Calculated properties

K₂HfRuO₆ (Fm3̄m) by DFT (PBEsol) (remark: doubtful) => unit-cell volume 499.0 Å³, number of atoms in the cell 40
Cr2Cu4Al5In3 (C2) by DFT (PBEsol) => unit-cell volume 454.6 Å³, number of formula units Z 2, volume per atom 16.24 Å³
Si₅Ge₇ (C2) by r2SCAN meta-GGA => unit cell volume (Z = 2) 473.3 Å³
CsCd2BO3Cl2 (R32) by SevenNet-l3i5 (machine-learned potential) => volume of the conventional unit cell (hexagonal axes) 770.2 Å³, number of formula units Z 3
Ag₂CuIn (C2/m) by DFT (PBEsol) => cell volume V 131.3 Å³, number of atoms in the cell 8, volume per atom 16.41 Å³
chalcopyrite copper gallium disulfide (I4̄2d) by r2SCAN meta-GGA => unit cell volume (16 atoms) 297.4 Å³
MnCo₂CuC (P4/mmm) by r2SCAN meta-GGA => unit-cell volume (5 atoms) 54.80 Å³
Nb₈Pd (Fmmm) by r2SCAN meta-GGA => cell volume (Z = 4) 634.3 Å³
Mg₃Al₂O₆ (R3m) by r²SCAN+D3(BJ)-ATM => unit cell volume (hexagonal axes) 341.7 Å³, number of formula units Z 3
K₅CdAs₂ (P3̄m1) by r²SCAN+rVV10 => volume of the conventional unit cell (8 atoms) 337.5 Å³, volume per atom 42.19 Å³
beta-lithium orthovanadate by r2SCAN meta-GGA => cell volume V (16 atoms) 168.2 Å³, volume per atom 10.51 Å³
MgNb₃Ir₂NiIn₂ (Amm2) by r2SCAN meta-GGA => unit cell volume 299.2 Å³, number of formula units Z 2
Y₂Mo₄Ga₃C₃ (C2/c) by r2SCAN meta-GGA => conventional cell volume (Z = 4) 711.8 Å³
Ba₂Sr₂BeO₅ (P2₁2₁2₁) by r2SCAN meta-GGA => volume of the conventional unit cell 698.4 Å³, number of atoms in the cell 40, volume per atom 17.46 Å³
HfNbO4 (P21/c) by SevenNet-0 (machine-learned potential) => unit cell volume (Z = 2) 150.7 Å³
TaWMo₂ (Fm3̄m) by DFT (PBEsol) => cell volume 254.1 Å³, number of formula units Z 4